First-principles data

With r²SCAN-L, we obtain for 2H delafossite AuAlO2 a cell volume (8 atoms) of 90.01 Å³.
With r²SCAN+rVV10, we obtain for triclinic KUH2Br8 (P-1, #2) a cell volume (12 atoms) of 381.2 Å³.